Simulation summary

| compound | symmetry | theory | plasma frequency [eV] | rms Fermi velocity [×10⁵ m/s] | resistivity times mean free path [×10⁻¹⁶ Ω m²] | lowest plasma frequency [eV] | highest plasma frequency [eV] | resistivity times mean free path along best axis [×10⁻¹⁶ Ω m²] |
|---|---|---|---|---|---|---|---|---|
| CaNi₄B₄ | P4₂/n, no. 86 | r²SCAN | 3.80 | 3.66 | 13.0 | 3.54 | 4.29 | 11.5 |
| Ir2In3 | Immm | r²SCAN | 4.96 | 6.90 | 14.6 | 4.33 | 5.45 | 12.3 |
| MgZr₂Pt₂ | P4/mbm, no. 127 | r²SCAN | 3.79 | 4.24 | 15.3 | 3.17 | 4.79 | 10.1 |
| Sr3Pd3In8 | C2/m | r²SCAN | 3.44 | 5.29 | 23.6 | 2.55 | 4.23 | 16.3 |
| Pt₂Cu₃Au | P4/mmm, no. 123 | r²SCAN | 6.74 | 7.85 | 8.97 | 6.28 | 6.96 | 8.06 |
| ScNi₄Ga₂ | Fmmm, no. 69 | r²SCAN | 4.17 | 3.43 | 10.5 | 3.61 | 4.72 | 9.00 |
| Ba₈AuZn₂ | C2/m, no. 12 | r²SCAN | 1.78 | 2.28 | 38.0 | 1.45 | 2.06 | 29.4 |
| Pt₂AuIn₄ | R3̄m, no. 166 | r²SCAN | 6.38 | 9.12 | 11.7 | 5.52 | 6.77 | 10.9 |